Calculated properties

Heusler AlZrNi2 by revPBE → spin magnetic moment of Ni 0.00 μ_B
tetragonal Al9Fe6Ge (P4/nmm) by r2SCAN → enthalpy of formation -0.19 eV/atom
monoclinic Cr2EuKO8 (C2/m) by r2SCAN → net spin moment 0.50 Bohr magnetons per atom
HfTiCSe (P63mc) by r2SCAN → mean Bader charge on hafnium atoms 1.82 e, mean Bader charge on titanium atoms 1.60 e, mean Bader charge on carbon atoms -2.17 e, mean Bader charge on selenium atoms -1.25 e
orthorhombic PdCoFe2 (Cmmm) by PBEsol → computed energy gap 0.00 eV
ZnPbP2 (I-42d), +3% biaxial strain in the (001) plane by LDA (remark: without LO-TO splitting) → highest Γ-point phonon frequency 333 cm-1
monoclinic Zn2MgO3 (Cc), evaluated at temperature T = 300 K by r2SCAN → lattice thermal conductivity along the a axis within a single 100 nm grain 12 W/(m K), κL ∥ b (within one 100 nm grain) 11 W/(m K), lattice thermal conductivity along the c axis within a single 100 nm grain 13 W/(m K)
Cu2HgSiS4 (Pmn21), Mg on Cu's site, in the growth that favours it most by r²SCAN with HSE06 band edges (remark: further charges may be stable) → defect formation energy ΔHD,q (q = +1, EF = EV) -0.13 eV, defect formation energy ΔHD,q (q = 0, EF = EV) 1.49 eV, defect formation energy ΔHD,q (q = -1, EF = EV) 3.21 eV
tetragonal ordered AlP0.25As0.5Sb0.25 (P-42m) by GAM (remark: doubtful) → mean electronic dielectric constant ε∞ 9.705, long-wavelength refractive index n∞ averaged over polarisation directions 3.115
Y4S3 (C2/m) by r2SCAN → Y–S nearest-neighbor distance 2.71 Å
tetragonal Cu4AgCo (P4mm) by EAM (force field) → atomic volume 12.9 A^3/atom
Pb(001) on a scheelite-type HfGeO4(112) substrate by r²SCAN+rVV10 → interfacial separation 1.89 Å